DFT results

1. hafnium disulfide (space group R-3m), two-dimensional crystal, 2L: HSE06+D3 energy of cleavage 0.23 J m-2
2. HgZnGe₂Bi₄ (space group I-4): DFT (PBEsol) cell volume per atom 32.8 A^3/atom
3. CuAlSi (space group F-43m): r2SCAN meta-GGA colour parameter L* 75, color coordinate a* 5, CIELAB b* -14, chroma in the CIE L*a*b* colour space 15
4. CuAu-type copper indium sulfide: HSE06 with spin–orbit coupling Seebeck coefficient S (undoped, DOS scattering, 600 K) -927 μV K⁻¹, Seebeck coefficient S (undoped, DOS scattering, 900 K) -608 μV K⁻¹
5. RbAuS (space group Cmcm), at T = 300 K: r2SCAN+rVV10 cubic force at classical thermal amplitudes (% of harmonic) 24, percentage contribution of four-phonon processes to the scattering of heat-carrying phonons 20, percentage contribution of tunneling to thermal conductivity 6
6. BiSb₃Se₆ (space group P2₁/m): r2SCAN+rVV10 G 9.7 GPa, Young's modulus E 26.3 GPa, Poisson's ratio ν 0.36, density 6.13 g cm⁻³, K 27.8 GPa, A^U 7.5
7. Li₂CeNpF₈ (space group I-4): r2SCAN+U energy above the convex hull 43 meV atom⁻¹, density 5.60 g cm⁻³
8. FeIr5In4 (space group P4/mmm): r2SCAN meta-GGA net magnetic moment μ 0.00 μB/atom
9. Cs₃RbAu₆S₅ (space group P31m): r2SCAN+rVV10 cell volume per atom 31.0 A^3/atom
10. Ca₉O₂F₁₄ (space group P-3): r2SCAN meta-GGA c_V(298 K) 0.819 J/g·K
11. RbAgCeBr6 (space group P-31c): r2SCAN+rVV10 principal component of the electric field gradient at the rubidium site -1.61 ×10²¹ V/m², asymmetry parameter of the electric field gradient at Rb 0.00, magnitude of the Rb quadrupole coupling constant 5.18 MHz, highest nuclear quadrupole resonance frequency of rubidium 2.59 MHz, principal component of the electric field gradient at the silver site 0.47 ×10²¹ V/m², asymmetry parameter of the electric field gradient at Ag 0.00
12. Ca₂Cu₃O₄Br₂ (space group I4/mmm): r2SCAN+U mean Bader basin volume V_Bader of Ca 13.1 Å3, mean Bader basin volume V_Bader of Cu 11.3 Å3, mean Bader basin volume V_Bader of O 12.8 Å3, mean Bader basin volume V_Bader of Br 36.8 Å3
13. ordered Ag₂Te₀.₅S₂.₅ (space group I4/m): r2SCAN meta-GGA cell volume per atom 19.5 A^3/atom
14. C₁₂H₁₀N₂O₃ (space group P-1): HSE06 hybrid DFT calculated E_g (direct) 2.92 eV, calculated band gap including spin-orbit coupling 2.92 eV
15. Y₃CoO₆ (space group Cmc2₁): HSE06 hybrid DFT highest Co on-site moment magnitude within atom-centered spheres 2.86 Bohr magnetons, highest O on-site moment magnitude within atom-centered spheres 0.23 Bohr magnetons
16. molybdenum ditelluride (space group P-6m2), Mo_Te× (site 2 of 4), 48-atom supercell: r2SCAN meta-GGA (remark: doubtful) net spin magnetization integrated over the cell 0.003 Bohr magnetons, largest atomic spin magnetic moment 0.002 Bohr magnetons